1. TlSn<sub>2</sub>P<sub>3</sub>O<sub>12</sub> (R-3c, rhombohedral): r2SCAN meta-GGA electron effective mass 0.56 m_e
2. Rb<sub>3</sub>AsS<sub>4</sub> (I-43m, cubic): v2-sregTM (remark: doubtful) electron effective mass 0.52 m_e
3. Ca<sub>2</sub>NCl (R-3m, rhombohedral), [1-100]–[11-20] shear strain: +3%: TPSS (remark: doubtful) electron effective mass 0.59 m_e
4. MnTlNa<sub>2</sub>Cl<sub>8</sub> (P-1, triclinic): r²SCAN+U+rVV10 electron effective mass 19.00 m_e